First-principles data

We ran r2SCAN on monoclinic La₂NbO₄ in Cm and found that its total spin moment is 0.1 μB/formula unit.
We ran vdW-DF-cx on tetragonal Co₂Ag₃Al₃ in P4/mmm (remark: another spin order may be lower) and found that its total spin moment is 0.72 μB/formula unit.
When monoclinic In₂SnO₅ in Cc is calculated with r²SCAN+rVV10, the total spin moment is 0.00 μB/formula unit.
When hexagonal SnTaS₂ in P6₃/mmc is calculated with r²SCAN+rVV10, the total spin moment is 0.00 μB/formula unit.
When orthorhombic Ce₂Ni₃Si₅ in Ibam is calculated with r2SCAN, the total spin moment is 0.00 μB/formula unit.
When orthorhombic YPdIn in Pnma is calculated with PBE, the total spin moment is 0.00 μB/formula unit.
We ran r²SCANh on tetragonal Ag₈Cd₄GeSi₃S₁₆ in I4̄m2 and found that its total spin moment is 0.00 μB/formula unit.
We ran r2SCAN on tetragonal PaSiSe in I4/mmm (remark: the magnetic order is undecided) and found that its total spin moment is 0.16 μB/formula unit.
We ran r2SCAN on orthorhombic BiAuO₂ in P2₁2₁2₁ and found that its total spin moment is 0.00 μB/formula unit.
We ran r²SCAN+rVV10 on MgSc2Te4 in C2/m and found that its total spin moment is 0.00 μB/formula unit.
We ran r2SCAN on Pu3Si2 in P4/mbm (remark: another spin order may be lower) and found that its total spin moment is 17.23 μB/formula unit.
We ran WC on cubic CoV in Pm3̄m and found that its total spin moment is 1.86 μB/formula unit.